First-principles data

| Crystal | Space group | Theory | Average transport spin polarization P (phonon scattering only) [%] | Highest spin polarisation of the phonon-limited conductivity along any direction [%] | Magnitude of the mean phonon-limited current spin polarization [%] | Electrical resistivity due to phonon scattering at 300 K along the least resistive direction [uOhm cm] |
|---|---|---|---|---|---|---|
| Fe5Co4 | I4/mmm | PBEsol | 92 | 94 | 92 | 2.60 |